r²SCAN with HSE06 band edges gives antisite Ti on the Ag sublattice in Ag$_{2}$Ti$_{4}$O$_{9}$ [C2/m, no. 12] (4i site at (0.02, 0, 0.38)) (remark: further charges may be stable) a number of unpaired spins in charge state +3 of 0.00, a number of unpaired spins in charge state +2 of 1 and a number of unpaired spins in charge state 0 of 1.